DFT results

Q: What does r²SCAN give for Y5Ni10Ir2 (Imm2)?
A: The volume of the conventional unit cell (34 atoms) is 542.0 Å³ and the volume per atom is 15.94 Å³.

Task: estimate the r2SCAN+rVV10 result for Mg2NiP2 (No. 71).
Answer: unit cell volume 164.5 Å³, number of formula units Z 2 and volume per atom 16.45 Å³

Task: estimate the r²SCAN result for CsBiMoSe5 (Pmna).
Answer: unit cell volume 1407 Å³ and number of formula units Z 4

Task: estimate the GGA-PBEsol result for CdSiP2 (I-42d).
Answer: volume of the unit cell (16 atoms) 335.2 Å³

Task: estimate the optB86b-vdW result for CsCl-type LiCl.
Answer: volume of the conventional unit cell 34.28 Å³ and number of formula units Z 1

Q: What does GGA-PBE give for CoP (No. 62)?
A: The unit-cell volume (Z = 4) is 91.76 Å³.

Task: estimate the PET-OMat-S+D3(BJ) (machine-learned potential) result for tetragonal BiOI.
Answer: cell volume V 144.8 Å³ and number of atoms in the cell 6

Q: What does r2SCAN+rVV10 give for Y4FeI4 (Ibam)?
A: The volume of the unit cell is 1260 Å³ and the number of formula units Z is 4.

Q: What does r2SCAN+rVV10 give for MgTiIn2 (No. 123)?
A: The volume of the conventional unit cell (4 atoms) is 80.16 Å³.

Task: estimate the rVV10 result for ZrW3Te8 (No. 6).
Answer: conventional cell volume 328.4 Å³ and number of formula units Z 1

Task: estimate the GFN1-xTB (tight binding) result for InN (F-43m).
Answer: conventional cell volume 139.3 Å³, number of atoms in the cell 8 and volume per atom 17.41 Å³

Q: What does GGA-PBEsol give for V2Se3 (No. 148)?
A: The volume of the conventional unit cell (hexagonal axes, Z = 6) is 531.3 Å³.